Calculated properties

A (01-12) slab of takedaite (Ca3(BO3)2) (O termination above Ca) was studied in r²SCAN, where its outer atoms move out from slab middle (O) equals -0.06 Å. the HgCd2S3(1 1 0) surface (Cmc21) (HgCdS2 termination above Cd2S2) was studied in r²SCAN+rVV10, where its outer atoms move out from slab middle (S) equals 0.11 Å, its outer atoms move out from slab middle (Hg) equals -0.30 Å and its outer atoms move out from slab middle (Cd) equals -0.56 Å.